At the PBEsol level, ZnHg3S2Se2 (C2) shows a unit cell volume of 404.2 Å³, a number of atoms in the cell of 16 and a volume per atom of 25.26 Å³.

According to r2SCAN, Li2GeF6 (P42/mnm) has a cell volume V of 182.0 Å³, a number of atoms in the cell of 18 and a volume per atom of 10.11 Å³.

At the rev-vdW-DF2 level, W2Ta2Se3Te5 (P3m1) shows a unit-cell volume of 292.0 Å³ and a number of formula units Z of 1.

At the MACE-MPA-0 (machine-learned potential) level, TiRuO4 (P21/c) shows a unit cell volume (Z = 2) of 119.9 Å³ and a volume per atom of 9.991 Å³.

According to r²SCAN+rVV10, PbSb2(AsPO7)2(PO4)2 (R-3) has a unit cell volume (hexagonal axes, 93 atoms) of 1259 Å³ and a volume per atom of 13.54 Å³.

According to PET-OMat-S (machine-learned potential), ScZrIn (P63/mmc) has a conventional cell volume (Z = 2) of 136.1 Å³ and a volume per atom of 22.69 Å³.

According to BEEF-vdW, YCuSnSeS2 (Cc) has a volume of the conventional unit cell of 558.5 Å³ and a number of formula units Z of 4.

At the rVV10 level, ZrWSe2Te2 (P3m1) shows a volume of the conventional unit cell (6 atoms) of 156.0 Å³.